Calculated properties

Formula, Symmetry, Functional, Result
orthorhombic Ca₃Cu₂, "Cmc2₁, no. 36", r²SCAN+rVV10, single-crystal elastic constant C44 16.2 GPa; single-crystal elastic constant C55 21.4 GPa; single-crystal elastic constant C66 10.8 GPa
beta-NaFeO2-type ZnGeN₂, -, r²SCAN, single-crystal elastic constant C44 93.8 GPa; single-crystal elastic constant C55 84.5 GPa; single-crystal elastic constant C66 107 GPa
monoclinic SmEr₃S₆, "P2₁/m, no. 11", r²SCAN, single-crystal elastic constant C44 40.1 GPa; single-crystal elastic constant C55 39.4 GPa; single-crystal elastic constant C66 25.9 GPa; single-crystal elastic constant C15 0.4 GPa; single-crystal elastic constant C25 -1.0 GPa; single-crystal elastic constant C35 -9.1 GPa
triclinic Cs₄In₂S₅, "P1̄, no. 2", r²SCAN+rVV10, single-crystal elastic constant C11 28.4 GPa; single-crystal elastic constant C12 15.4 GPa; single-crystal elastic constant C13 15.2 GPa; single-crystal elastic constant C22 35.2 GPa; single-crystal elastic constant C23 13.1 GPa; single-crystal elastic constant C33 40.9 GPa
Ba2Ca3Au2, C2/m, r²SCAN, single-crystal elastic constant C11 23.4 GPa; single-crystal elastic constant C12 18.5 GPa; single-crystal elastic constant C13 14.9 GPa; single-crystal elastic constant C22 36.0 GPa; single-crystal elastic constant C23 16.6 GPa; single-crystal elastic constant C33 30.6 GPa
Heusler Ru2TiSn, Fm-3m, r²SCAN, single-crystal elastic constant C11 391 GPa; single-crystal elastic constant C12 142 GPa; single-crystal elastic constant C44 122 GPa
tetragonal La₈SiSb₅, "I4̄, no. 82", r²SCAN+rVV10, single-crystal elastic constant C11 114 GPa; single-crystal elastic constant C12 36.1 GPa; single-crystal elastic constant C13 31.1 GPa; single-crystal elastic constant C33 105 GPa; single-crystal elastic constant C44 23.8 GPa; single-crystal elastic constant C66 25.9 GPa
monoclinic Sr₃Zn₂Si₄, "C2/m, no. 12", r²SCAN, single-crystal elastic constant C44 54.1 GPa; single-crystal elastic constant C55 51.1 GPa; single-crystal elastic constant C66 49.3 GPa; single-crystal elastic constant C15 -10.1 GPa; single-crystal elastic constant C25 -5.4 GPa; single-crystal elastic constant C35 -17.4 GPa
rhombohedral MgTi₂VO₆, "R3, no. 146", r²SCAN+U and HSE06, single-crystal elastic constant C11 319 GPa; single-crystal elastic constant C12 137 GPa; single-crystal elastic constant C13 122 GPa; single-crystal elastic constant C33 284 GPa; single-crystal elastic constant C44 82.3 GPa; single-crystal elastic constant C14 7.6 GPa
Ta2Nb3Mo2, C2/m, r²SCAN, single-crystal elastic constant C46 -7.6 GPa
ZrOsP, Pnma, r²SCAN, single-crystal elastic constant C11 379 GPa; single-crystal elastic constant C12 171 GPa; single-crystal elastic constant C13 157 GPa; single-crystal elastic constant C22 364 GPa; single-crystal elastic constant C23 174 GPa; single-crystal elastic constant C33 428 GPa
Mg8PdIn2, I4/mmm, r²SCAN, single-crystal elastic constant C11 95.2 GPa; single-crystal elastic constant C12 19.6 GPa; single-crystal elastic constant C13 38.4 GPa; single-crystal elastic constant C33 64.8 GPa; single-crystal elastic constant C44 35.7 GPa; single-crystal elastic constant C66 22.4 GPa